Computed values

Compound, Space group, Functional, Remark, Result
Mo5B2Si, I4/mcm, PET-OMAD-S (machine-learned potential), -, cell volume V (Z = 4) 396.5 Å³
MoZn7, Fm-3m, r²SCAN, -, conventional cell volume (Z = 4) 457.3 Å³; volume per atom 14.29 Å³
orthorhombic MgHg3Se3Te, Pmm2, SCAN, -, cell volume V (8 atoms) 193.0 Å³
β-hafnium nitride bromide, -, r²SCAN, -, cell volume V (hexagonal axes) 342.9 Å³; number of atoms in the cell 18
orthorhombic SnTi2O6, C222, SevenNet-l3i5 (machine-learned potential), -, unit-cell volume 388.3 Å³; number of atoms in the cell 18
Cd3MgS4, R-3m, SevenNet-l3i5 (machine-learned potential), -, "unit-cell volume (hexagonal axes, 24 atoms) 484.2 Å³; volume per atom 20.17 Å³"
orthorhombic Na4(AsO4)(OH), Pnma, r²SCAN, -, volume of the conventional unit cell 540.3 Å³; number of formula units Z 4
Hf3ZrS8, P2/m, r²SCAN+D3(BJ), -, volume of the unit cell 274.0 Å³; number of formula units Z 1
NbSiAs, P4/nmm, PET-MAD-S 1.6 (machine-learned potential), -, volume of the unit cell 97.49 Å³; number of formula units Z 2; volume per atom 16.25 Å³
HgPbTe2, P4/mmm, PBEsol, -, unit cell volume 121.7 Å³; number of atoms in the cell 4; volume per atom 30.42 Å³
trigonal Pd2Tl3, P-3m1, vdW-DF, -, volume of the conventional unit cell (Z = 1) 126.3 Å³
YF3, Pm-3m, BLYP, -, unit cell volume (Z = 1) 85.36 Å³
monoclinic Ba3ScInN4, P2_1/c, r²SCAN, -, volume of the unit cell 722.2 Å³; number of atoms in the cell 36
triclinic Au2ZnSnS3Se, P1, HSE06, -, conventional cell volume (Z = 1) 194.6 Å³
VInPF6, P3, r²SCAN, doubtful: two programs disagree under PBEsol, volume of the unit cell 188.1 Å³; number of formula units Z 1
NaBiF4, R-3m, PBE, -, "unit cell volume (hexagonal axes, Z = 3) 284.2 Å³; volume per atom 15.79 Å³"